DFT results

r2SCAN, for the best-conducting or the mean polarisation predicts that Pt₃LiB (P6̄2m, No. 189) (remark: above a zero of ε1 at 4.66 eV that is too damped to count) has an energy of the first plasmon for the polarisation of highest conductivity or averaged over polarisations of 15.81 eV.

vdW-DF-cx gives a nanosheet of indium monotelluride (R3m, No. 160) (N = 3 layers) a cleavage energy of 0.29 J/m^2.

DFT (PBE) predicts that LaCo2As2 (P4/nmm) has a calculated density of 8.01 g/cc, an energy relative to competing phases of -9 meV atom⁻¹, a cohesive energy of 4.79 eV atom⁻¹ and a total DOS at the Fermi energy of 0.64 per eV per atom.

r2SCAN meta-GGA predicts that diyttrium carbide (R3̄m, No. 166) ((0001) in-plane biaxial strain of -3%, no out-of-plane cell relaxation) has a density of electronic states g(E) within roughly 0.2 eV on either side of the Fermi level of 0.741 states/eV per atom, an average band velocity magnitude at E_F of 2.619 10⁵ m/s, a free-carrier plasma energy averaged over all directions of 2.714 eV, an in-plane Drude plasma frequency of 3.056 eV, an unscreened plasma frequency along c of 1.848 eV and a (ρλ)_avg over directions of 18.88 10⁻¹⁶ Ω m².

r2SCAN meta-GGA gives GaMg₆Li (Amm2, No. 38) a magnetization M of 0.00 μB/atom.

r2SCAN+rVV10 predicts that B₂OS₂ (Cmcm, No. 63) has a calculated density of 1.87 g/cc, an energy relative to competing phases of 113 meV atom⁻¹ and a cohesive energy of 5.39 eV atom⁻¹.

DFT (PBEsol) gives cubic BaZrO3 (Pm-3m) a calculated density of 6.28 g/cc. When it is measured, the density is 6.26 g/cm³ (cubic, theoretical (X-ray) density).

DFT (PBE) gives BeZnS2 (P3m1) (remark: without LO-TO splitting) a highest Γ-point phonon frequency of 552 cm⁻¹.